monoclinic SiAs | r2SCAN+rVV10 | dω_max/dP 4.3 cm-1/GPa | mode Grüneisen parameter of the highest-frequency phonon 0.19 | minimum Grüneisen coefficient of vibrational modes with wavenumbers of at least 50 cm-1 -0.7 | incompressibility 23 GPa
monoclinic Al2Te2BrI (space group Cm, #8) | HSE06+D3 | lowest ω_opt(Γ) (< 0 if imaginary) 29.18 1/cm
InVO4 (space group I41/a) | PBEsol | bulk modulus 159 GPa; vs expt.: InVO4 (CrVO4-type, Cmcm): bulk modulus = 69 GPa
trigonal CsLiTcI6 (space group P312, #149) | r2SCAN+rVV10 shifted to the HSE06 gap | ordinary refractive index at 589 nm 3.12 | c-axis refractive index at 589 nm 2.46
Ca3CdF8 (space group Pm-3m) | r²SCAN | calculated minimum direct band gap 6.08 eV
orthorhombic ScRhAl (space group Imma, #74) | r²SCAN | electric field gradient V_zz at Al -1.73 ×10²¹ V/m² | η of the EFG at Al 0.57 | absolute value of eQV_zz/h at the aluminum nucleus 6.15 MHz | highest nuclear quadrupole resonance frequency of aluminum 1.75 MHz
LaMg3Ag2 (space group P6/mmm) | r²SCAN | electric field gradient V_zz at La 1.50 ×10²¹ V/m² | η of the EFG at La 0.00 | absolute value of eQV_zz/h at the lanthanum nucleus 7.49 MHz | highest nuclear quadrupole resonance frequency of lanthanum 1.60 MHz | electric field gradient V_zz at Mg 0.74 ×10²¹ V/m² | η of the EFG at Mg 0.49
ZnO, Ga migration by the vacancy mechanism, wurtzite, on Zn's site, paired with a vacancy of Zn, charge -1 | HSE06 (remark: this method missed its lab check) | diffusion barrier in the (0 0 1) plane 1.55 eV
orthorhombic RuPtP (space group Pnma, #62) | r²SCAN | color coordinate L* 77 | CIELAB a* 1 | CIELAB b* 8 | C* (CIELAB color) 8
tetragonal Ag2GaAlTe4 (space group I-4, #82), N on the Te site | HSE06 | trap level E_t − E_v (0/-) 0.05 eV | trap depth E_c − E_t (0/-) 1.59 eV
trigonal TiVAs2 (space group P-3m1, #164), double counting: fixed, bands: pbesol, kelvin: 600 | PBEsol+DMFT at 600 K with a fixed double counting, paramagnetic | PM-state E_gap (DMFT) 0.0 eV | m*/m_band (DMFT) 2.70 | DMFT-calculated electronic heat capacity coefficient per f.u. 23.9 mJ/(mol K²) | largest long-lived local moment along one axis in paramagnetic DMFT 1.62 μ_B | largest equal-time local moment along one axis in DMFT 2.37 μ_B
MgNiP2O7 (space group P-1) | r2SCAN+U | calculated minimum direct band gap 3.85 eV
rhombohedral Sr2La3Co4FeO15 (space group R3m, #160) | r2SCAN+U | plasma frequency 2.15 eV | rms band velocity at the Fermi level 4.75 ×10⁵ m/s | bulk resistivity × electron mean free path 55.3 ×10⁻¹⁶ Ω m² | lowest free-carrier plasma energy 2.06 eV | plasma frequency along the direction where it is highest 2.19 eV | product of resistivity and electron mean free path along the most favourable axis 54.3 ×10⁻¹⁶ Ω m²
orthorhombic Sc2Ni2In (space group Immm, #71) | r²SCAN | ΔH_f -0.5 eV per atom
Mn2SnSe4 (space group Pnma) | r2SCAN+rVV10 | b-axis hole effective mass 0.31 m_0 | hole effective mass along c 2.9 m_0 | hole effective mass along the a axis 37 m_0
HgZnS2 (space group Pmc21), at 300 K | r²SCAN | frequency at which the normalised accumulated lattice thermal conductivity for 100 nm crystallites reaches 50% 68 1/cm | frequency at which the normalised accumulated lattice thermal conductivity for 100 nm crystallites reaches 90% 137 1/cm
tetragonal In3AuSb4 (space group I-42m, #121) | r²SCAN | lowest ω_opt(Γ) (< 0 if imaginary) 37.96 1/cm
tetragonal Sc3Ga4 (space group I4/mmm, #139) | r²SCAN | electric field gradient V_zz at Ga -6.60 ×10²¹ V/m² | η of the EFG at Ga 0.95 | absolute value of eQV_zz/h at the gallium nucleus 27.3 MHz | highest nuclear quadrupole resonance frequency of gallium 15.5 MHz
trigonal Al2BP2As (space group P3m1, #156), (10-10) in-plane biaxial strain of -1% | PBEsol | lowest ω_opt(Γ) (< 0 if imaginary) 82.57 1/cm | average κ_L at 300 K 39.36 W m⁻¹ K⁻¹ | lattice thermal conductivity perpendicular to the c axis at 300 K 43.45 W m⁻¹ K⁻¹ | κ_L,c(300 K) 31.20 W m⁻¹ K⁻¹ | direction-averaged lattice contribution to the thermal conductivity at 300 K with every element isotopically pure 39.62 W m⁻¹ K⁻¹
TaNb3Te8 (space group P-6m2) | r2SCAN+rVV10 | Fermi-level DOS projected onto Ta 5d orbitals (per eV per Ta atom) 0.97 | Fermi-level DOS projected onto Nb 4d orbitals (per eV per Nb atom) 0.84 | Fermi-level DOS projected onto Te 5s orbitals (per eV per Te atom) 0.010 | Fermi-level DOS projected onto Te 5p orbitals (per eV per Te atom) 0.19
tetragonal CaPtBN (space group P4/nmm, #129) | PET-OMAD-S (machine-learned potential) | volume 13 A^3/atom
orthorhombic LaS2 (space group Pnma, #62), Se on the S site, Wyckoff 4c, x = 0.1, y = 0.25, z = 0.66, in the chemical potential limit that most favors the defect | r2SCAN with HSE06 band edges | defect formation energy E^f for a mid-gap Fermi level 0.06 eV
Ag2Sb2MnSe6 (space group C2/m), on the lattice of Ag2Sb2MnS6 | r²SCAN | average nearest-neighbor distance 2.632 Å | average first-shell bond length around the Se site 2.687 Å
Cd4SnS4Te (space group R3m) | MACE-MPA-0 (machine-learned potential) | volume 23 A^3/atom